DFT (r2SCAN) gives Zr0.42Ti0.3Hf0.28O2 glass (remark: a learned potential made the glass) a static dielectric constant of 22.2.

DFT (r2SCAN) gives amorphous Si68Ge22Al10 oxide (remark: a learned potential made the glass) a static dielectric constant of 4.612.

DFT (r2SCAN) predicts that Hf0.52Y0.48O1.76 glass (remark: a learned potential made the glass) has a static dielectric constant of 19.321.

DFT (r2SCAN) predicts that amorphous Si55Mg45 oxynitride with 10% N (remark: a learned potential made the glass) has a static dielectric constant of 6.958.

DFT (r2SCAN) predicts that Hf0.58Zr0.42O2 glass (remark: a learned potential made the glass) has a static dielectric constant of 21.699.

DFT (r2SCAN) gives Zr0.46Y0.22Hf0.21Si0.11O1.89 glass (remark: a learned potential made the glass) a static dielectric constant of 18.889.

DFT (r2SCAN) gives Si0.76Al0.24OxNy glass (N/(N+O) = 0.34) (remark: a learned potential made the glass) a static dielectric constant of 6.12.

DFT (r2SCAN) predicts that Si–C glass (50 at.% Si and 50 at.% C, mass density 2.591 g cm⁻³) (remark: a learned potential made the glass) has a static dielectric constant of 12.602.

DFT (r2SCAN) gives Si0.62Ca0.26B0.12OxNy glass (N/(N+O) = 0.58) (remark: a learned potential made the glass) a static dielectric constant of 9.354.

DFT (r2SCAN) gives Ti0.58Nb0.42O2.21 glass (remark: a learned potential made the glass) a static dielectric constant of 26.207.